- monoclinic HfO2, +1.5% [010]/[001] shear strain: PBEsol m_e* 1.26 m0
- AlGaCu2Se4 [I-4]: r2SCAN+SOC (remark: The undoped crystal's own electrons and holes change the coefficient by 10 μV/K or more up to 10¹⁸ per cm³ at 900 K, and the second set's often at heavier doping and lower temperature too. Those values hang on the gap, and on giving electrons and holes the same relaxation time. r2SCAN usually makes a gap too narrow. HSE06 gives these bands a gap of 1.73 eV) intrinsic Seebeck coefficient along the a axis at 600 K -620 uV/K, intrinsic Seebeck coefficient along the a axis at 900 K -414 uV/K, thermopower S (undoped, c direction, 600 K) -577 uV/K, thermopower S (undoped, c direction, 900 K) -390 uV/K
- Ru2YSb2 [I4/mmm]: PET-OMat-S (machine-learned potential) lowest optical phonon frequency at Γ (imaginary shown as negative) 80.71 cm-1
- zinc-blende SiGe, Si vacancy next to a Sb substitutional on Si, ordered alloy: HSE06 (remark: Sb_Si–v_Si(+1) can rearrange into a lower defect; Sb_Si–v_Si can rearrange into a lower defect) binding energy E_b (isolated defects minus complex) for (Sb_Si–V_Si)^+ from Sb_Si^+ + V_Si^0 0.39 eV
- TiFr2As2 [Ibam]: r2SCAN+rVV10 V/N 38 Å³ per atom
- HfAsTe [Immm]: r2SCAN+rVV10 Λ_50 at room temperature (phonon BTE, r2SCAN) 41.6 nm, 4-phonon to total scattering rate ratio for heat-carrying modes (phonon BTE, r2SCAN, 300 K) 6.3 %
- In2HgCu2S5 [Cm], Nd substitutional on Hg: HSE06 (remark: 4f levels left out) (+/0) thermodynamic transition level above the valence band edge 0.74 eV, (+/0) thermodynamic transition level below the conduction band edge 0.00 eV
- body-centered tetragonal NbO2 [I4_1/a], Nb vacancy, 16f (0.13, 0.38, 0.22), growth conditions giving the lowest defect formation energy: r2SCAN with HSE06 band edges (remark: further charges may be stable; The perfect crystal gains by a distortion that a defect or a carrier set off in another calculation, so it is probably unstable at 0 K, and these numbers are for the undistorted form) formation energy at the VBM for charge state -1 2.47 eV
- Ni9MnSb2 [P4/mmm]: r2SCAN plasma energy ħω_p 2.51 eV, rms Fermi velocity ⟨v_F²⟩^(1/2) 2.44 ×10⁵ m/s, resistivity–mean free path product (ρλ) 22.9 ×10⁻¹⁶ Ω m², minimum plasma frequency 2.23 eV, highest plasma frequency ω_p in any direction 2.65 eV, resistivity × MFP along the best axis 19.7 ×10⁻¹⁶ Ω m²
- La3FeBr3 [P21/m]: r2SCAN+rVV10 minimum lanthanum–iron bond distance d_min 2.17 Å, minimum lanthanum–bromine bond distance d_min 2.97 Å
- C6H4BrCu2N5 [Cc]: r2SCAN+rVV10 slope of E_g versus pressure -27.4 meV/GPa, calculated derivative of the band gap with respect to ln V 0.61 eV, calculated volume deformation potential of the minimum direct band gap -0.40 eV, B 22.3 GPa
- RhSbS [P213]: r2SCAN m_e* 2.20 m0
- stannite Cu2ZnGeSe4 [I-42m]: r2SCAN Se c-axis RMS displacement at 298 K 0.097 Å, √⟨u_⊥c²⟩ of Se at 298 K 0.097 Å
- Yb2EuSbI3 [P4/mmm]: r2SCAN+rVV10 minimum europium–iodine bond distance d_min 3.16 Å, minimum ytterbium–iodine bond distance d_min 3.16 Å, minimum ytterbium–antimony bond distance d_min 3.16 Å
- Sn3Ba [P6_3/mmc]: PBEsol with the coupling to phonons Sommerfeld coefficient 6.40 mJ/(mol K²)
- TaLa2N3 [C2/c]: r2SCAN density of states at the Fermi level with spin-orbit coupling 0.16 per eV per atom, atomization energy per atom with SOC 6.44 eV per atom
- MoP2S2 [P3m1], temperature: 300: r2SCAN+rVV10 lattice contribution to the thermal conductivity at room temperature, maximized over direction (Boltzmann equation, r2SCAN functional) 86.92 W m⁻¹ K⁻¹, isotopically pure average lattice thermal conductivity at room temperature (r2SCAN, BTE) 62.83 W m⁻¹ K⁻¹, 4-phonon to total scattering rate ratio for heat-carrying modes (phonon BTE, r2SCAN, 300 K) 10.0 %, Λ_50 at room temperature (phonon BTE, r2SCAN) 103.7 nm, aa component of the lattice thermal conductivity tensor at room temperature (BTE with r2SCAN force constants) 86.92 W m⁻¹ K⁻¹, r2SCAN lattice thermal conductivity κ_L in the b direction at room temperature from the phonon Boltzmann equation 86.92 W m⁻¹ K⁻¹
- ReCs2IBr5 [I4mm]: r2SCAN+rVV10 ΔH_f -1.2 eV per atom
- MgCa5Br12 [C2/m]: r2SCAN+rVV10 in-plane electron mass 0.80 m0, m*_DOS (electrons) 3.5 m0, effective conduction band density of states (300 K) 1.7e+20 cm^-3, splitting between the lowest and second-lowest conduction bands 0.07 eV, hole effective mass 1.2 m0, effective mass of holes within the layers 2.8 m0
- W8Nb, (100)-oriented slab, ~10 Å thick, outermost W replaced by Ta: PBEsol mean nearest-neighbour distance 2.693 Å, thickness excluding van der Waals radii 8.013 Å, nearest-neighbor distance between a substituted site and the rest of the film 2.638 Å
- IrSr2Si2 [C2/m]: r2SCAN real part of the dielectric constant at a wavelength of 633 nm 3.8, imaginary permittivity ε″ at 633 nm 12
- Y2ErHoN4 [P2/m]: r2SCAN conduction-band effective mass along b 0.20 m0, effective electron mass m*_e (∥ [10−1]) 0.21 m0, effective electron mass m*_e (∥ [101]) 0.22 m0
- KC3O4N3 [C2/m], N vacancy, site 8j at 0.11 0.26 0.79, in equilibrium with the phases into which the crystal would decompose: r2SCAN with HSE06 band edges formation energy ΔE_f with the Fermi level at the center of the bandgap 0.88 eV
- HfSe3 [Cmcm]: r2SCAN+rVV10 shifted to the HSE06 gap calculated absorption threshold measured from the band-gap energy 0.86 eV, E_onset (direct absorption, α = 10/μm) 2.17 eV, direct-transition absorption coefficient α(589 nm) 6.9 per μm, theoretical maximum power conversion efficiency of a 0.5 μm thick solar cell from direct absorption 12.6 %
- Ga2ZnCu5 [P4/mmm]: r2SCAN interband contribution to ε_2 at 0.5 eV 27, interband contribution to ε_2 at 0.75 eV 5.8, interband contribution to ε_2 at 1 eV 2.4, interband contribution to ε_2 at 1.25 eV 1.3, interband contribution to ε_2 at 1.5 eV 1.0, interband contribution to ε_2 at 2 eV 5.5
- Na3EuP2O8 [C2/m]: r2SCAN m_e* 27.00 m0
- 1T-TiTe2 [P-3m1]: PBE ΔH_f -0.7 eV per atom [experiment: formation enthalpy = -50.9 kcal/mol]
- BeFe2 [I4/mcm]: r2SCAN ΔH_f -0.1 eV per atom
- Ag2Pd5Mg [I4/mmm]: r2SCAN CIE 1976 lightness 82, a* coordinate in CIELAB color space 0.00, CIE 1976 b* coordinate 4, colour coordinate C* (CIELAB) 4
- ZrNiPr2O6 [P2_1/c]: r2SCAN+U ΔH_f -3.2 eV per atom
- AlScY [P-62m]: r2SCAN unscreened plasma energy of the conduction electrons 2.80 eV, lowest principal unscreened plasma frequency 1.08 eV, lowest plasmon frequency 13.23 eV, Q_LSP (−ε′/ε″) at 633 nm 0.35, solar absorptance at zero transmittance 46 %, light transmittance τ_v of a 10 nm layer 36 %
- Al4InP3As2 [R3m], under 1.5 GPa: PBEsol lowest optical phonon frequency at Γ (imaginary shown as negative) 45.67 cm-1, average high-frequency dielectric constant 9.198, directionally averaged long-wavelength refractive index 3.033, birefringence (n_e − n_o) 0.020